Ag₂Mg₁₅Ba₂ (space group R3̄m)
functional: DFT-r2SCAN
energy above hull: 63 meV/atom
cohesive energy: 1.92 eV/atom
states at Fermi level: 0.50 per eV per atom
unenhanced Sommerfeld coefficient: 22.4 mJ/(mol K²)
density: 2.92 g/cm³

ZnCu₅ (space group P6̄2m)
functional: DFT-r2SCAN
energy above hull: 3 meV/atom
cohesive energy: 3.54 eV/atom
states at Fermi level: 0.27 per eV per atom
unenhanced Sommerfeld coefficient: 3.84 mJ/(mol K²)
density: 9.03 g/cm³

Zr2FeZn (space group P4/mmm)
functional: DFT-r2SCAN
energy above hull: 52 meV/atom
cohesive energy: 4.56 eV/atom
states at Fermi level: 0.72 per eV per atom
unenhanced Sommerfeld coefficient: 6.76 mJ/(mol K²)
density: 7.16 g/cm³

Ba6As3O (space group Cmc21)
functional: r2SCAN+rVV10
energy above hull: 73 meV/atom
cohesive energy: 4.07 eV/atom
states at Fermi level: 0.27 per eV per atom
unenhanced Sommerfeld coefficient: 6.3 mJ/(mol K²)
density: 4.64 g/cm³

half-Heusler BiPdHo
functional: DFT-r2SCAN
remark: 4f levels left out
energy above hull: 0.0 meV/atom
states at Fermi level: 0.006 per eV per atom
unenhanced Sommerfeld coefficient: 0.042 mJ/(mol K²)
density: 10.85 g/cm³
formation energy with spin-orbit coupling: -1.023 eV/atom

Ru₁₀CrNb₅B₄ (space group P4/m)
functional: DFT-r2SCAN
energy above hull: 0.0 meV/atom
cohesive energy: 6.64 eV/atom
states at Fermi level: 0.30 per eV per atom
unenhanced Sommerfeld coefficient: 14.4 mJ/(mol K²)
density: 10.03 g/cm³

Y₂LaP (space group R3̄m)
functional: r2SCAN+rVV10
energy above hull: 110 meV/atom
cohesive energy: 4.95 eV/atom
states at Fermi level: 1.13 per eV per atom
unenhanced Sommerfeld coefficient: 10.68 mJ/(mol K²)
density: 4.67 g/cm³

BaRhP (space group P213)
functional: DFT-r2SCAN
energy above hull: 0.0 meV/atom
cohesive energy: 4.75 eV/atom
states at Fermi level: 0.27 per eV per atom
unenhanced Sommerfeld coefficient: 1.95 mJ/(mol K²)
density: 6.56 g/cm³

AuNi₂Ta₂ (space group P4/mbm)
functional: DFT-r2SCAN
energy above hull: 58 meV/atom
cohesive energy: 5.93 eV/atom
states at Fermi level: 0.84 per eV per atom
unenhanced Sommerfeld coefficient: 9.90 mJ/(mol K²)
density: 15.31 g/cm³
formation energy with spin-orbit coupling: -0.221 eV/atom

ScI2 (space group P63mc)
functional: r2SCAN+rVV10
energy above hull: 25 meV/atom
cohesive energy: 3.66 eV/atom
states at Fermi level: 0.77 per eV per atom
unenhanced Sommerfeld coefficient: 5.46 mJ/(mol K²)
density: 5.00 g/cm³
formation energy with spin-orbit coupling: -1.265 eV/atom

CoBi₂O₆ (space group P4₂/mnm)
functional: r2SCAN+U
energy above hull: 44 meV/atom
states at Fermi level: 0.14 per eV per atom
unenhanced Sommerfeld coefficient: 2.88 mJ/(mol K²)
density: 8.30 g/cm³
formation energy with spin-orbit coupling: -0.989 eV/atom

AgPd₇Ge₂ (space group I4/mmm)
functional: DFT-r2SCAN
energy above hull: 33 meV/atom
cohesive energy: 4.27 eV/atom
states at Fermi level: 0.31 per eV per atom
unenhanced Sommerfeld coefficient: 7.3 mJ/(mol K²)
density: 10.35 g/cm³